DFT results

Crystal	Space group	Functional	Remark	Result
Au3InSb	Pmmn, No. 59	PET-OMAD-S (machine-learned potential)	-	volume of the unit cell (Z = 2) 206.4 Å³
BiInMnHf6	P-6, No. 174	DFT-r2SCAN	-	volume of the unit cell 189.6 Å³; number of atoms in the cell 9
CuKTe	Cmcm, No. 63	HSE03	doubtful: it relaxed to a cell whose proportions differ from the given one's by over 8%	volume of the conventional unit cell 527.1 Å³; number of atoms in the cell 12; volume per atom 43.93 Å³
Ta10MoW	P-1	DFT-PBEsol	-	unit cell volume 206.9 Å³; number of formula units Z 1
beta-Y2Si2O7	C2/m	DFT-PBEsol	-	unit cell volume (22 atoms) 285.6 Å³
Ga3Ge2	P4/mbm	PET-OMat-S (machine-learned potential)	doubtful: it relaxed to a cell whose proportions differ from the given one's by over 8%	unit cell volume (Z = 2) 201.9 Å³
DyCsS2	P63/mmc, No. 194	DFT-r2SCAN	-	unit cell volume (Z = 2) 231.8 Å³; volume per atom 28.98 Å³
cubic TaKO3	-	MACE-MPA-0 (machine-learned potential)	-	unit cell volume 65.48 Å³; number of atoms in the cell 5
Zn2Hg2MgSe5	C2221, No. 20	SOGGA	-	unit cell volume 1016 Å³; number of formula units Z 4
rutile-type ZrO2	P42/mnm	PET-OMat-S (machine-learned potential)	-	conventional cell volume (Z = 2) 78.50 Å³
Sn3CdGeTe4Se	P3m1, No. 156	r2SCANh	-	unit-cell volume (Z = 1) 315.1 Å³
IrMo3Nb4	Pmmm, No. 47	DFT-PBEsol	-	unit cell volume (Z = 1) 129.4 Å³; volume per atom 16.18 Å³